DFT results

r2SCAN gives beta-SiB3 a mean static permittivity of 11.9, a mean polar phonon of 43 meV and a mean phonon of 76 meV.